{"compound": "Ti5Si4", "space_group": "Pnma, orthorhombic", "system": "dilute-limit W incorporation", "method": "r2SCAN", "solution energy of W relative to its pure element [eV]": -0.53, "enthalpy of dissolution per W atom at saturation [eV]": -0.21, "volume change per W solute atom [Å^3]": -2.5}